Simulation summary

- MgCoC in Pnma: r2SCAN cell volume V 534.2 Å³, number of formula units Z 16
- RuCuAl in Fmmm: r2SCAN cell volume V 320.4 Å³, number of atoms in the cell 24, volume per atom 13.35 Å³
- CaBaO4 in P21/c: MACE-MPA-0+D3(BJ) (machine-learned potential) cell volume V 184.7 Å³, number of atoms in the cell 12, volume per atom 15.39 Å³
- calcium tetraborate in P21/c: revTPSS cell volume V (96 atoms) 967.7 Å³